DFT results

When C17H9Cl2NO3Pb (#2) is calculated with r2SCAN+SOC, the r2SCAN gap with SOC is 1.74 eV.
We ran r2SCAN+SOC on C15H7NO3S (P-1) and found that its r2SCAN gap with SOC is 1.80 eV.
We ran r2SCAN+SOC on BaNbVO6 (#143) and found that its r2SCAN gap with SOC is 3.03 eV.
When norsethite barium magnesium carbonate (#166) is calculated with r2SCAN+SOC, the r2SCAN gap with SOC is 4.75 eV.
We ran r2SCAN+SOC on CdBr2·2H2O (C2/m) and found that its r2SCAN gap with SOC is 3.65 eV.
We ran r2SCAN+SOC on K2BC3N3 (#43) and found that its r2SCAN gap with SOC is 2.74 eV.
We ran r2SCAN+SOC on CaZnSbF (#129) and found that its r2SCAN gap with SOC is 0.37 eV.
We ran r2SCAN+SOC on K2Ti(IO3)6 (#148) and found that its r2SCAN gap with SOC is 3.01 eV.
When C20H18F8I2N4O2 (P-1) is calculated with r2SCAN+SOC, the r2SCAN gap with SOC is 3.73 eV.
We ran r2SCAN+SOC on titanium dioxide (#152) and found that its r2SCAN gap with SOC is 4.05 eV. In the lab, TiO2 (phase not stated) shows a band gap of 3.0 eV (298 K).
When RbScSn2F8 (P-1) is calculated with r2SCAN+SOC, the r2SCAN gap with SOC is 3.40 eV.
When SrSnTe2 (#123) is calculated with r2SCAN+SOC, the r2SCAN gap with SOC is 0.33 eV.